First-principles data

- FrNbTe3 (P63mc): r2SCAN+rVV10 imaginary part of the interband dielectric function at 3 eV 8.6, imaginary part of the interband dielectric function at 5 eV 6.1
- Ti10BBi6 (P-31m): DFT-r2SCAN N_3d(EF) of Ti in states/(eV·Ti atom) 0.99, N_2p(EF) of B in states/(eV·B atom) 0.058, N_6s(EF) of Bi in states/(eV·Bi atom) 0.005, N_6p(EF) of Bi in states/(eV·Bi atom) 0.063
- CaNbN2 (R-3m): DFT-r2SCAN electric field gradient Vzz at Ca -2.75 ×10²¹ V/m², Ca quadrupolar asymmetry parameter ηQ 0.00, size of the Ca NMR quadrupolar coupling CQ 2.71 MHz, highest pure quadrupole resonance frequency of calcium 0.581 MHz, electric field gradient Vzz at Nb -2.63 ×10²¹ V/m², Nb quadrupolar asymmetry parameter ηQ 0.00
- YB2(10-11) [P6/mmm] deposited on La2O3(0001) [P-3m1]: r2SCAN+rVV10 minimum atom–atom distance between film and substrate 1.51 Å, interface dipole potential 1.11 eV
- HfTi3N2 (P-3m1): DFT-r2SCAN DOS(EF) (with SOC) 0.90 per eV per atom, SOC-corrected cohesive energy 6.32 eV atom⁻¹
- Ta2Zr2CN (P3m1): r2SCAN+SOC formation enthalpy -0.9 eV atom⁻¹
- Ti2Pt (I4/mmm): LDA+SOC (remark: doubtful: it includes the strain energy of another functional's geometry) formation enthalpy -0.7 eV atom⁻¹
- PtAgCuAl5 (P3m1): DFT (LDA) calculated energy gap 0.0 eV
- La4Ga6O15 (Cm): DFT-r2SCAN ε∞ 3.87, lowest zone-center optical phonon frequency 37 cm⁻¹, ω_max(Γ) with LO–TO splitting 769 cm⁻¹, average frequency ω_avg of the polar lattice vibrations 118 cm⁻¹
- cadmium tin phosphide (P-4m2), temperature: 300: Boltzmann equation in PET-MAD, on a structure that the potential relaxed and DFT didn't mean lattice thermal conductivity κL at 300 K (BTE, machine learning potential) 20.98 W/(m K), maximum directional lattice thermal conductivity κ_lat at T = 300 K (BTE with MLIP force constants) 21.46 W/(m K), MLIP-BTE phonon thermal conductivity at 300 K, minimised over all directions 20.04 W/(m K), ratio of largest to smallest principal lattice thermal conductivity at 300 K from the phonon Boltzmann equation with a machine-learnt potential 1.07, isotopically pure mean κL at 300 K (MLIP, BTE) 22.50 W/(m K), average fractional linewidth Γ/ω at T = 300 K from the phonon BTE with an ML potential 0.45 % [experiment: CdSnP2 (chalcopyrite, I-42d): thermal conductivity = 14 W/(m K) (300 K)]
- Zr2Ni4ZnAl (P-3m1): DFT-r2SCAN electric field gradient Vzz at Zr -5.77 ×10²¹ V/m², Zr quadrupolar asymmetry parameter ηQ 0.00, size of the Zr NMR quadrupolar coupling CQ 24.6 MHz, highest pure quadrupole resonance frequency of zirconium 7.37 MHz, electric field gradient Vzz at Zn 6.99 ×10²¹ V/m², Zn quadrupolar asymmetry parameter ηQ 0.00
- ScPd2In2 (P-3m1): DFT-HSE06 softest optical mode frequency at q = 0 (negative if unstable) 98.42 cm⁻¹
- PbSb2O6-type calcium metaantimonate: DFT-r2SCAN highest lattice vibrational frequency 707 cm⁻¹, maximum longitudinal phonon frequency at the Gamma point 707 cm⁻¹, average phonon wavenumber 390 cm⁻¹, ΘD from the first moment of the phonon DOS 748 K, widest phononic band gap 82 cm⁻¹, ZPVE 72.5 meV atom⁻¹
- CuAu-type InGaAs2, (Si_Ga + Vac_Ga) complex, alloy with ordered site occupancy: DFT-HSE06 (remark: Si_Ga–v_Ga(-2) can rearrange into a lower defect; Si_Ga–v_Ga can rearrange into a lower defect; v_Ga can rearrange into a lower defect) binding energy Eb for Fermi energy at the conduction band edge (isolated defects minus complex) 0.88 eV
- V6InSi (Pm-3): DFT-r2SCAN C_abs/V of a small sphere in water (400–700 nm) 11 μm²/μm³, C_abs/V of a small sphere in water (700–1350 nm) 4.1 μm²/μm³
- Nb2SiC (P63/mmc), +2% (0001) biaxial strain, out-of-plane dimension fixed: revTPSS density of states N(E) averaged over approximately EF ± 0.2 eV 0.354 states/eV per atom
- Y2MnCo2 (Immm): DFT-r2SCAN elastic stiffness C11 120 GPa, elastic stiffness C12 62.0 GPa, elastic stiffness C13 63.7 GPa, elastic stiffness C22 137 GPa, elastic stiffness C23 44.1 GPa, elastic stiffness C33 139 GPa
- diamond (carbon), Te_C defect: r2SCAN with HSE06 band edges ZPL for capture of a valence-band hole (initial charge state +1) 3.11 eV, structural relaxation energy after a defect of charge +1 captures a hole 0.55 eV, average phonon energy for hole capture in charge state +1 90 meV, lower limit of the Huang-Rhys parameter for hole capture at q = +1 6.1, classical activation barrier to radiationless hole capture at a centre of charge +1 2.98 eV, luminescence band maximum for radiative capture of a hole by the defect with charge +1 2.56 eV
- Cu2InAlSe3S (P1), (010)-oriented surface, terminated by Cu over Se, from the bulk band edges: DFT-HSE06 surface electron affinity χ 4.2 eV
- Ti5Mn7 (P-3m1): DFT-r2SCAN fractional change in magnetic moment per fractional change in volume 2.72, inverse volume compressibility 62.9 GPa
- AgCuGa2Se4 (I-4): DFT-HSE06 elastic constant C44 33.14 GPa, Hill-averaged Poisson ratio 0.319, longitudinal sound velocity vl (polycrystalline) 4.100 km s⁻¹, transverse wave speed cT in a polycrystalline solid 2.115 km s⁻¹, ΘD (elastic) 245.8 K
- Y2Bi4S9 (P-3c1): r2SCAN+rVV10 rate of change of the band gap with pressure -9.4 meV/GPa, calculated bandgap volume deformation potential αV 0.65 eV, calculated hydrostatic deformation potential of the lowest direct gap (dE/d ln V) 0.65 eV, inverse volume compressibility 68.8 GPa
- SrCaBi2 (P4/mmm): r2SCAN+rVV10 hyperbolic spectral bandwidth Δ(ħω) 1.77 eV, average interband contribution to Im(ε) in the 800–2500 nm range 1.8
- Zn2GeSiP4 (I-4), Fe_Zn defect, 2c position, (x, y, z) = (0, 0.5, 0.25), growth chemical potentials minimizing the defect's E_form: r2SCAN with HSE06 band edges defect formation energy at mid-gap 1.16 eV
- Fe39Co31Al10B20 metallic glass (at.%): DFT-r2SCAN (remark: a learned potential made the glass) phonon heat capacity Cv(100 K) in the harmonic approximation 0.230 J/g·K, phonon heat capacity Cv(150 K) in the harmonic approximation 0.336 J/g·K, phonon heat capacity Cv(200 K) in the harmonic approximation 0.403 J/g·K, phonon heat capacity Cv(250 K) in the harmonic approximation 0.445 J/g·K, phonon heat capacity Cv(300 K) in the harmonic approximation 0.473 J/g·K, phonon heat capacity Cv(400 K) in the harmonic approximation 0.506 J/g·K
- monoclinic HfO2 (P21/c), Ca on Hf's site next to S on O's site: PBE0 (remark: Ca_Hf–S_O(+4) may not be converged) (+4/+2) transition level above the valence band 1.79 eV
- orthorhombic perovskite calcium hafnate, conduction electrons: r2SCAN with spin–orbit coupling Seebeck coefficient S at T = 900 K and doping concentration 1e+18 cm⁻³ -710 μV K⁻¹, Seebeck coefficient S at T = 900 K and doping concentration 1e+19 cm⁻³ -513 μV K⁻¹, Seebeck coefficient S at T = 900 K and doping concentration 1e+20 cm⁻³ -321 μV K⁻¹, Seebeck coefficient S at T = 900 K and doping concentration 1e+21 cm⁻³ -157 μV K⁻¹
- Li4CrWPo2O12 (P1): DFT-r2SCAN electron occupation of the 2p subshell per oxygen atom 4.9, O 2p-band center vs. VBM (occupied states) -2.52 eV
- neptunyl fluoride (R-3m): r2SCAN+rVV10 and HSE06 strongest IR peak position 994 cm⁻¹, band strength A of the most intense IR absorption 676 km/mol, total integrated IR intensity 1589 km/mol, highest infrared-active longitudinal optical mode frequency 1071 cm⁻¹
- PdAuZn (I4mm), +2.25% (001) biaxial strain, out-of-plane dimension fixed: DFT-PBEsol (remark: without LO-TO splitting) highest phonon wavenumber at q = 0 (without LO–TO splitting) 182 cm⁻¹
- Na2GeS3 (P21/c), holes: r2SCAN with spin–orbit coupling Seebeck coefficient S at T = 600 K and doping concentration 1e+18 cm⁻³ 641 μV K⁻¹, Seebeck coefficient S at T = 600 K and doping concentration 1e+19 cm⁻³ 443 μV K⁻¹, Seebeck coefficient S at T = 600 K and doping concentration 1e+20 cm⁻³ 253 μV K⁻¹, Seebeck coefficient S at T = 600 K and doping concentration 1e+21 cm⁻³ 102 μV K⁻¹
- Zn4TeSe3 (P-43m), Se_i defect: r2SCAN+rVV10 with HSE06 band edges (0/−2) transition level above the valence band 2.11 eV, (0/−2) transition level below the conduction band 0.02 eV